{"compound": "LiGe(116)", "space_group": "I4_1/amd", "method": "r2SCAN meta-GGA", "surface formation energy [J/m²]": 0.6}
{"compound": "keutschite (AgCu2AsS4)", "method": "HSE06 hybrid DFT", "calculated direct band gap [eV]": 1.23}
{"compound": "Tl3Re2NBr10", "space_group": "I4/mmm", "method": "HSE06 hybrid DFT", "calculated E_g [eV]": 1.8}
{"compound": "C20H25NO5", "space_group": "P1", "method": "r²SCAN+rVV10", "density-of-states mass of conduction electrons [m₀]": 8.1, "effective density of states for electrons at T = 300 K [per cm³]": 5.7e+20, "ΔE to next CB [eV]": 0.20, "hole effective mass [m₀]": 13, "density of states effective mass of holes [m₀]": 9.9, "effective density of states for holes at T = 300 K [per cm³]": 7.8e+20}
{"compound": "Ge-for-Ga substitution at the NiAl/GaAs interface, NiAl(001) ∥ GaAs(001)", "system": "1.56×10¹⁴ per cm²", "method": "HSE06 hybrid DFT", "remark": "an idealized interface; the same calculation in r2SCAN failed its lab check on Si and Ge", "substitutional impurity energy on the gallium site in the bulk region of GaAs, referenced to the principal interface site [eV]": 0.78, "energy on the Ga site in the fourth atomic layer of GaAs relative to the main interface site [eV]": 0.32, "site energy when replacing gallium in the second atomic layer of GaAs, with the main interface site taken as zero [eV]": 0.00}
{"compound": "RhCu2Zn5", "space_group": "I4/mmm", "method": "r2SCAN meta-GGA", "bulk modulus K [GPa]": 143}
{"compound": "Li4YNp3Se8", "space_group": "R-3m", "method": "r2SCAN meta-GGA", "calculated fundamental gap including spin–orbit effects [eV]": 0.21}
{"compound": "Y5Ir2In4", "space_group": "Pbam", "system": "neutral In vacancy (13-fold site), 44-atom cell", "method": "r2SCAN meta-GGA", "mean radial displacement of the defect's first coordination shell (positive outward) [Å]": -0.006, "largest displacement of a host atom [Å]": 0.108}
{"compound": "Rb2Cu3NiF12", "space_group": "R-3m", "method": "r²SCAN+U", "μ_0M [T]": 0.015, "spin polarisation P(E_F) [%]": -52}
{"compound": "Ta4Co3IrGe4", "space_group": "Pm", "method": "DFT (PBEsol)", "E_form [eV atom⁻¹]": -0.5}
{"compound": "SrAu6Ga2", "space_group": "C2/m", "method": "r2SCAN meta-GGA", "Sr-site V_zz [×10²¹ V/m²]": -2.14, "EFG asymmetry parameter η at the Sr site": 0.38, "modulus of the strontium nuclear quadrupole coupling e²Qq/h [MHz]": 15.8, "highest ν_NQR(Sr) [MHz]": 2.60, "Ga-site V_zz [×10²¹ V/m²]": 2.59, "EFG asymmetry parameter η at the Ga site": 0.06}
{"compound": "Y5Ru2Rh", "space_group": "I4/mcm", "method": "r2SCAN meta-GGA", "average interband contribution to Im(ε) in the 800–2500 nm range": 42}
{"compound": "SrYCuSe3", "space_group": "Cmcm", "method": "GW (G0W0 from r²SCAN)", "renormalisation factor Z at the valence-band maximum": 0.74, "Z_CBM": 0.79}
{"compound": "ZnCr2ZrSe6", "space_group": "Pmc21", "method": "PET-OMat, harmonic, on a structure that the potential relaxed and DFT didn't", "lowest zone-center optical phonon frequency (MLIP, imaginary shown as negative) [cm⁻¹]": 23, "highest zone-centre mode wavenumber from an ML force field neglecting LO/TO splitting [cm⁻¹]": 283, "lowest phonon frequency at cell-doubling wavevectors from a machine-learning potential (negative if imaginary) [cm⁻¹]": 11, "most negative phonon frequency (MLIP, 0 if no imaginary modes) [cm⁻¹]": 0, "maximum phonon frequency (machine-learning potential) [cm⁻¹]": 283, "MLIP-predicted mean phonon wavenumber [cm⁻¹]": 158}
{"compound": "K3Na3CuBr8", "space_group": "C2/m", "method": "r²SCAN+rVV10 shifted to the HSE06 gap", "589 nm index of refraction with vibration direction nearly normal to (001)": 1.76, "index of refraction for b-polarized light (589 nm)": 1.77, "refractive index at 589 nm for light polarized at 8° to a": 1.80}
{"compound": "Zr2CuIn3", "space_group": "Cm", "method": "r2SCAN meta-GGA", "lightness in the CIE L*a*b* color space": 73, "CIELAB a*": 2, "CIELAB b*": -1, "colour coordinate C* (CIELAB)": 2}